Ta8VGa2 (space group C2/m) by DFT (r2SCAN) => volume of the conventional unit cell 376.0 Å³, number of formula units Z 2
NbRu5Al4 (space group P4/mmm) by DFT (r2SCAN) => volume of the conventional unit cell (10 atoms) 138.5 Å³
MgCdZnTe3 (space group Cm) by DFT (r2SCAN) => volume of the conventional unit cell 390.1 Å³, number of formula units Z 2
ScPtGa (space group Pnma) by DFT (r2SCAN) => volume of the conventional unit cell (12 atoms) 206.9 Å³, volume per atom 17.24 Å³
molybdenum phosphide (MoP) (space group P63/mmc) by DFT (PBEsol) => volume of the conventional unit cell 56.61 Å³, number of atoms in the cell 4, volume per atom 14.15 Å³
Ta3In2Te6 (space group R32) by PET-MAD-S 1.6 (machine-learned potential) => volume of the conventional unit cell (hexagonal axes) 960.4 Å³, number of formula units Z 3
Ti3Ta (space group Imm2) by DFT (r2SCAN) => volume of the conventional unit cell (Z = 2) 139.8 Å³, volume per atom 17.48 Å³
Cs5Hg6Sn5F29 (space group P2/m) by DFT (r2SCAN) => volume of the conventional unit cell 877.0 Å³, number of atoms in the cell 45
Li4P2Se6 (space group P-31m) by r2SCAN+rVV10 => volume of the conventional unit cell (Z = 1) 241.2 Å³
EuCu3Se3 (space group R-3) by DFT (r2SCAN) => volume of the conventional unit cell (hexagonal axes, Z = 6) 870.2 Å³
Mg3Sn (space group P63/mmc) by DFT (PBE) => volume of the conventional unit cell 183.7 Å³, number of formula units Z 2, volume per atom 22.96 Å³
MgRh6P4 (space group P-6m2) by DFT (r2SCAN) => volume of the conventional unit cell (11 atoms) 151.0 Å³
PtCuAl4 (space group C2/m) by PET-OMat-S (machine-learned potential) => volume of the conventional unit cell 404.6 Å³, number of atoms in the cell 24
CsCdClF2 (space group P4/mmm) by DFT (r2SCAN) => volume of the conventional unit cell (Z = 1) 109.0 Å³
BaGaN (space group Cmcm) by DFT (r2SCAN) => volume of the conventional unit cell (12 atoms) 272.8 Å³
GaAl2N3 (space group Immm) by PET-MAD-S 1.6 (machine-learned potential) => volume of the conventional unit cell (Z = 2) 103.4 Å³
Ag2Cu2Al5In3 (space group Fmm2) by r2SCAN+SOC => volume of the conventional unit cell (48 atoms) 912.5 Å³
silver copper sulfide (AgCuS) (space group Cmcm) by r2SCAN+rVV10 => volume of the conventional unit cell 213.0 Å³, number of atoms in the cell 12
SrBi2Po4 (space group R-3m) by r2SCAN+rVV10 => volume of the conventional unit cell (hexagonal axes, 21 atoms) 794.0 Å³
SrCa3Ge2O8 (space group Amm2) by rigid-ion Morse (force field) => volume of the conventional unit cell (28 atoms) 338.5 Å³
LaZrPt (space group P4/nmm) by DFT (r2SCAN) => volume of the conventional unit cell 155.6 Å³, number of formula units Z 2
RbLaO2 (space group R-3m) by PET-OMAD-S (machine-learned potential) => volume of the conventional unit cell (hexagonal axes) 230.5 Å³, number of formula units Z 3
GeSi2 (space group Imma) by DFT (PBEsol) => volume of the conventional unit cell 251.8 Å³, number of formula units Z 4, volume per atom 20.99 Å³
ScCoSi (space group P4/nmm) by DFT (r2SCAN) => volume of the conventional unit cell 90.18 Å³, number of atoms in the cell 6, volume per atom 15.03 Å³
Y6Co2In (space group Immm) by DFT (r2SCAN) => volume of the conventional unit cell (Z = 4) 930.2 Å³
MoCr2Co2Be18 (space group Fd-3m) by DFT (r2SCAN) => volume of the conventional unit cell 1685 Å³, number of formula units Z 8
Li(NH3)Br (space group P21/m) by r2SCAN+rVV10 => volume of the conventional unit cell (12 atoms) 149.2 Å³, volume per atom 12.43 Å³
WHf3S4Se4 (space group Cc) by DFT (r2SCAN) => volume of the conventional unit cell (Z = 4) 1106 Å³
HgAt3 (space group C2) by r2SCAN+rVV10 => volume of the conventional unit cell 691.5 Å³, number of formula units Z 4, volume per atom 43.22 Å³
CaCdZnSe3 (space group Imm2) by DFT (PBEsol) => volume of the conventional unit cell (Z = 2) 336.1 Å³, volume per atom 28.01 Å³
SrGaSb (space group Pnma) by DFT (r2SCAN) => volume of the conventional unit cell 368.7 Å³, number of formula units Z 4
TiPd4In3 (space group I4/mmm) by DFT (r2SCAN) => volume of the conventional unit cell (16 atoms) 271.0 Å³